Q: What does r²SCAN give for RuNbTa2N4 (Pmm2)?
A: The formation energy is -0.8 eV atom⁻¹.

Task: estimate the r²SCAN result for Pt3NiLa3 (Imm2).
Answer: V_zz at the Ni nucleus 3.95 ×10²¹ V/m², η_Q(Ni) 0.96, magnitude of the Ni quadrupole coupling constant 15.5 MHz and position of the highest-frequency peak in the nickel NQR spectrum 8.86 MHz

Task: estimate the r²SCAN result for Co2Sc (Fd-3m).
Answer: density ρ 6.59 g/cm³, energy above the lowest-energy combination of other phases -49 meV per atom, atomisation energy per atom 4.77 eV atom⁻¹ and density of states at the Fermi level 0.99 per eV per atom

Q: What does r²SCAN give for A15 AuV3?
A: The interband contribution to ε_2 at 3 eV is 17 and the interband contribution to ε_2 at 5 eV is 6.9.

Task: estimate the r²SCAN result for In4MgSc3 (I4/mmm).
Answer: formation energy -0.5 eV atom⁻¹

Q: What does r²SCAN+U give for Fe2NaF6 (P4_2nm)?
A: The magnetic moment per atom is 0.1 μ_B/atom.

Task: estimate the r²SCAN result for CuPt3Rh (P2_1/m).
Answer: magnetic moment at the Rh site 0.75 Bohr magnetons and magnetic moment at the Cu site 0.05 Bohr magnetons

Task: estimate the r²SCAN result for In2Zn4Sr3 (C2/m).
Answer: shear modulus of elasticity 22.0 GPa, Young's modulus (Y) 55.5 GPa, Poisson's ratio ν 0.26, density ρ 5.29 g/cm³, bulk modulus of elasticity 37.4 GPa and universal anisotropy index A^U 0.76

Task: estimate the r²SCAN result for Na2AgC2O6 (P2_1/c).
Answer: ΔE_hull 0.0 meV per atom, atomisation energy per atom 4.85 eV atom⁻¹ and density ρ 3.29 g/cm³

Q: What does r²SCAN give for Ti2YBa3O9 (P-3m1)?
A: The barium 5d density of states at the Fermi energy per eV per barium atom is 0.036, the yttrium 4d density of states at the Fermi energy per eV per yttrium atom is 0.007, the titanium 3d density of states at the Fermi energy per eV per titanium atom is 0.008 and the oxygen 2p density of states at the Fermi energy per eV per oxygen atom is 0.53.

Q: What does r²SCAN+rVV10 give for SnCs2SeS2 (C2/m)?
A: The bulk modulus B is 16 GPa.

Task: estimate the HSE06 + spin-orbit coupling result for valence-band holes in ordered ZnSn0.5Si0.5As2 (I-4).
Answer: max. power factor/τ (Seebeck magnitude ≥ 100 μV/K, T = 300 K) 7.2 ×10¹⁰ W/(m K² s) and max. power factor/τ (Seebeck magnitude ≥ 100 μV/K, T = 600 K) 30 ×10¹⁰ W/(m K² s)

Task: estimate the r²SCAN result for PuLi3S4 (P2/c).
Answer: magnetic moment per atom 0.0 μ_B/atom

Q: What does GGA-PBEsol give for AgF2H (R-3m) (under biaxial strain of +2% in the (0001) plane) (remark: doubtful)?
A: The reciprocal of the direction-averaged inverse hole effective mass is 4.465 m₀.

Q: What does r²SCAN+rVV10 give for Ga2Th2Te (R-3m)?
A: The magnitude of the Ga quadrupole coupling constant is 14.4 MHz, the position of the highest-frequency peak in the gallium NQR spectrum is 7.22 MHz, the V_zz at the Te nucleus is 1.99 ×10²¹ V/m² and the η_Q(Te) is 0.00.

Q: What does r²SCAN+rVV10 with HSE06 band edges give for a monoclinic ZnV2O6(001)/orthorhombic Al2TiO5(010) junction?
A: The band offset VBM(ZnV2O6) − VBM(Al2TiO5) is 1.66 eV and the band offset CBM(ZnV2O6) − CBM(Al2TiO5) is 0.53 eV.

Q: What does r²SCAN+U give for the (001) surface of LiMn2O4 (C2/m) (ending in half a plane of Mn over Li, from the bulk band edges)?
A: The surface electron affinity (EA) is 3.0 eV.

Q: What does r²SCAN give for CdCu4Er (F-43m)?
A: The reflectivity at 450 nm is 54 %, the reflectivity at 550 nm is 66 %, the reflectivity at 633 nm is 68 % and the reflectivity at 650 nm is 67 %.

Q: What does r²SCAN give for Sn5IrLa (P4/mmm)?
A: The number of 5d electrons per lanthanum atom in filled states is 2.3, the mean energy of the filled lanthanum 5d states measured from the Fermi level is -3.58 eV, the number of 4f electrons per lanthanum atom in filled states is 0.3, the mean energy of the filled lanthanum 4f states measured from the Fermi level is -1.44 eV, the number of 5d electrons per iridium atom in filled states is 8.2 and the mean energy of the filled iridium 5d states measured from the Fermi level is -3.31 eV.

Q: What does r²SCAN give for GaRhNiCa2 (Imm2)?
A: The L* (CIELAB colour) is 77, the a* value is 0.00, the b* is 1 and the chroma C* is 1.

Task: estimate the r²SCAN+rVV10 result for CdTlBr2Cl (P4/mmm).
Answer: V_zz at the Tl nucleus -1.90 ×10²¹ V/m², η_Q(Tl) 0.00, V_zz at the Cd nucleus -2.89 ×10²¹ V/m², η_Q(Cd) 0.00, V_zz at the Br nucleus 21.6 ×10²¹ V/m² and η_Q(Br) 0.08

Task: estimate the r²SCAN+U+rVV10 result for AgFeBr5 (C2/c).
Answer: magnetic moment per atom 0.0 μ_B/atom

Q: What does r²SCAN+rVV10 give for C8H9BrOS (P-1)?
A: The formation energy is -0.1 eV atom⁻¹.

Q: What does r²SCAN shifted to the HSE06 gap + spin-orbit coupling give for CsCl-type TlI (Pm-3m)?
A: The α at 589 nm (direct transitions only) is 0.00 per μm and the limiting efficiency of a 0.5-micrometre-thick solar cell based on the direct absorption spectrum is 9.1 %.